{"compound": "Pt3Ag2", "space_group": "P-3m1", "system": "(10-11) surface, 9.4 Å film", "method": "SOGGA", "density of states within about 0.2 eV of the Fermi level [states/eV per atom]": 0.879}
{"compound": "C18H30CdN4O6S2", "space_group": "P-1", "method": "HSE06", "computed band gap [eV]": 3.91}
{"compound": "KSnSb", "space_group": "P3m1, no. 156", "system": "temperature: 300", "method": "r2SCAN", "lattice thermal conductivity in its best direction at 300 K by the Boltzmann equation in r2SCAN [W/(m K)]": 2.35, "mean lattice thermal conductivity with one isotope of each element at 300 K by the Boltzmann equation in r2SCAN [W/(m K)]": 2.10, "share of the heat-carrying phonons' scattering that is by four-phonon collisions at 300 K by the Boltzmann equation in r2SCAN [%]": 17.1, "free path beyond which half of the heat is carried at 300 K by the Boltzmann equation in r2SCAN [nm]": 19.9, "lattice thermal conductivity along a at 300 K by the Boltzmann equation in r2SCAN [W/(m K)]": 2.35, "lattice thermal conductivity along b at 300 K by the Boltzmann equation in r2SCAN [W/(m K)]": 2.35}
{"compound": "amorphous Ge21Si16Te63", "method": "a learned potential", "density [g/cm³]": 4.784, "number density [atoms/nm³]": 28.769, "mean coordination": 2.769}
{"compound": "Sr3Rh3P2", "space_group": "Pnma, no. 62", "method": "r2SCAN", "computed band gap [eV]": 0.00}
{"compound": "Hf2AuGa3", "space_group": "Cm, no. 8", "method": "r2SCAN", "mean Bader charge (Hf) [e]": 1.46, "mean Bader charge (Au) [e]": -1.50, "mean Bader charge (Ga) [e]": -0.48}
{"compound": "V3Co4Zn", "space_group": "P4/mmm, no. 123", "method": "r2SCAN with spin–orbit coupling", "orbital moments (spins along a, Co) [μB]": 0.034}
{"compound": "Cr5N6", "space_group": "P63/mcm, no. 193", "method": "r2SCAN", "nearest neighbours (Cr–N) [Å]": 1.94}